DFT results

r²SCAN + SOC run on CaMgIn2Cl6 [R-3] finished: valence spin splitting = 0.00 meV, valence spin splitting coefficient α = 0.00 eV Å, conduction spin splitting = 0.00 meV, conduction spin splitting coefficient α = 0.00 eV Å
r²SCAN + SOC run on Te2SO4F6 [P212121] finished: valence spin splitting = 15 meV, conduction spin splitting = 29 meV
r²SCAN + SOC run on KBaVS4 [P21/m] finished: valence spin splitting = 0.00 meV, valence spin splitting coefficient α = 0.00 eV Å, conduction spin splitting = 0.00 meV, conduction spin splitting coefficient α = 0.00 eV Å
r²SCAN + SOC run on Na2AgRhBr6 [R3] finished: valence spin splitting = 7 meV, valence spin splitting coefficient α = 0.12 eV Å, conduction spin splitting = 0.00 meV
r²SCAN + SOC run on Ac2ZrP2N6 [R-3m] finished: valence spin splitting = 0.00 meV, valence spin splitting coefficient α = 0.00 eV Å, conduction spin splitting = 0.00 meV, conduction spin splitting coefficient α = 0.00 eV Å
r²SCAN + SOC run on Cs2Sc2HfSe6 [C2/m] finished: valence spin splitting = 0.00 meV, valence spin splitting coefficient α = 0.00 eV Å, conduction spin splitting = 0.00 meV, conduction spin splitting coefficient α = 0.00 eV Å
r²SCAN + SOC run on LiBa2Al(CN2)4 [P212121] finished: valence spin splitting = 1 meV, conduction spin splitting = 0.00 meV
r²SCAN + SOC run on NaCa4(BO3)3 [Ama2] finished: valence spin splitting = 0.00 meV, conduction spin splitting = 0.00 meV
r²SCAN + SOC run on C12H13ClN2OS [P-1] finished: valence spin splitting = 0.00 meV, valence spin splitting coefficient α = 0.00 eV Å, conduction spin splitting = 0.00 meV, conduction spin splitting coefficient α = 0.00 eV Å
r²SCAN + SOC run on Rb3CdB5O10 [P21/c] finished: valence spin splitting = 0.00 meV, valence spin splitting coefficient α = 0.00 eV Å, conduction spin splitting = 0.00 meV, conduction spin splitting coefficient α = 0.00 eV Å
r²SCAN + SOC run on C24H10Br2F8N4 [P-1] finished: valence spin splitting = 0.00 meV, valence spin splitting coefficient α = 0.00 eV Å, conduction spin splitting = 0.00 meV, conduction spin splitting coefficient α = 0.00 eV Å
r²SCAN + SOC run on HfS3 [Cmcm] finished: valence spin splitting = 0.00 meV, valence spin splitting coefficient α = 0.00 eV Å, conduction spin splitting = 0.00 meV, conduction spin splitting coefficient α = 0.00 eV Å
r²SCAN + SOC run on GaAl(BO3)2 [R-3] finished: valence spin splitting = 0.00 meV, valence spin splitting coefficient α = 0.00 eV Å, conduction spin splitting = 0.00 meV, conduction spin splitting coefficient α = 0.00 eV Å
r²SCAN + SOC run on Pb2HgO2IBr [Cm] finished: valence spin splitting = 140 meV, valence spin splitting coefficient α = 0.84 eV Å, conduction spin splitting = 27 meV
r²SCAN + SOC run on Tl3BiI4Br2 [C2] finished: valence spin splitting = 7 meV, valence spin splitting coefficient α = 0.20 eV Å, conduction spin splitting = 34 meV, conduction spin splitting coefficient α = 0.30 eV Å
r²SCAN + SOC run on Pb4VO5(BO3) [P21/c] finished: valence spin splitting = 0.00 meV, valence spin splitting coefficient α = 0.00 eV Å, conduction spin splitting = 0.00 meV, conduction spin splitting coefficient α = 0.00 eV Å
r²SCAN + SOC run on KBS3 [P21/c] finished: valence spin splitting = 0.00 meV, valence spin splitting coefficient α = 0.00 eV Å, conduction spin splitting = 0.00 meV, conduction spin splitting coefficient α = 0.00 eV Å
r²SCAN + SOC run on CaAgAsO4 [Cmcm] finished: valence spin splitting = 0.00 meV, valence spin splitting coefficient α = 0.00 eV Å, conduction spin splitting = 0.00 meV, conduction spin splitting coefficient α = 0.00 eV Å
r²SCAN + SOC run on LaIn3S6 [P21/m] finished: valence spin splitting = 0.00 meV, valence spin splitting coefficient α = 0.00 eV Å, conduction spin splitting = 0.00 meV, conduction spin splitting coefficient α = 0.00 eV Å
r²SCAN + SOC run on BaSr2CdO4 [Cmcm] finished: valence spin splitting = 0.00 meV, valence spin splitting coefficient α = 0.00 eV Å, conduction spin splitting = 0.00 meV, conduction spin splitting coefficient α = 0.00 eV Å
r²SCAN + SOC run on NaBa3NbO6 [R-3c] finished: valence spin splitting = 0.00 meV, valence spin splitting coefficient α = 0.00 eV Å, conduction spin splitting = 0.00 meV, conduction spin splitting coefficient α = 0.00 eV Å
r²SCAN + SOC run on Ba4SeS3 [P2/m] finished: valence spin splitting = 0.00 meV, valence spin splitting coefficient α = 0.00 eV Å, conduction spin splitting = 0.00 meV, conduction spin splitting coefficient α = 0.00 eV Å
r²SCAN + SOC run on C14H19BF2O3 [P-1] finished: valence spin splitting = 0.00 meV, valence spin splitting coefficient α = 0.00 eV Å, conduction spin splitting = 0.00 meV, conduction spin splitting coefficient α = 0.00 eV Å
r²SCAN + SOC run on Zn2B2O5 [P-1] finished: valence spin splitting = 0.00 meV, valence spin splitting coefficient α = 0.00 eV Å, conduction spin splitting = 0.00 meV, conduction spin splitting coefficient α = 0.00 eV Å
r²SCAN + SOC run on HgGeS3 [P-1] finished: valence spin splitting = 0.00 meV, valence spin splitting coefficient α = 0.00 eV Å, conduction spin splitting = 0.00 meV, conduction spin splitting coefficient α = 0.00 eV Å
r²SCAN + SOC run on C21H14ClFO2 [P-1] finished: valence spin splitting = 0.00 meV, valence spin splitting coefficient α = 0.00 eV Å, conduction spin splitting = 0.00 meV, conduction spin splitting coefficient α = 0.00 eV Å
r²SCAN + SOC run on FeSi-type RuSi finished: valence spin splitting = 87 meV, conduction spin splitting = 59 meV
r²SCAN + SOC run on Fr2NaSbCl6 [Fm-3m] finished: valence spin splitting = 0.00 meV, valence spin splitting coefficient α = 0.00 eV Å, conduction spin splitting = 0.00 meV, conduction spin splitting coefficient α = 0.00 eV Å
r²SCAN + SOC run on Ca2HfO4 [Pbam] finished: valence spin splitting = 0.00 meV, valence spin splitting coefficient α = 0.00 eV Å, conduction spin splitting = 0.00 meV, conduction spin splitting coefficient α = 0.00 eV Å
r²SCAN + SOC run on RbClO2 [Cmcm] finished: valence spin splitting = 0.00 meV, valence spin splitting coefficient α = 0.00 eV Å, conduction spin splitting = 0.00 meV, conduction spin splitting coefficient α = 0.00 eV Å
r²SCAN + SOC run on RbCuPdS5 [P21/m] finished: valence spin splitting = 0.00 meV, valence spin splitting coefficient α = 0.00 eV Å, conduction spin splitting = 0.00 meV, conduction spin splitting coefficient α = 0.00 eV Å
r²SCAN + SOC run on CsH2PO4 [P21] finished: valence spin splitting = 0.00 meV, conduction spin splitting = 0.00 meV